NpPtGa5 (P4/mmm)
functional: r2SCAN
magnetic moment per atom: 0.00 μ_B/atom

KPF6 (F-43m)
functional: PBE0
magnetic moment per atom: 0.00 μ_B/atom

K3PdC2 (Pmmm)
functional: PBEsol
magnetic moment per atom: 0.00 μ_B/atom

SrIn6 (R-3m)
functional: r2SCAN
magnetic moment per atom: 0.00 μ_B/atom

ThVO4 (I4_1/amd)
functional: r2SCAN
magnetic moment per atom: 0.00 μ_B/atom

AgNO3·H2O (C2)
functional: r2SCAN
magnetic moment per atom: 0.00 μ_B/atom

ZnB2C8N8 (P-3m1)
functional: r2SCAN+rVV10
magnetic moment per atom: 0.00 μ_B/atom

Th3C2N (P-3m1)
functional: r2SCAN
magnetic moment per atom: 0.00 μ_B/atom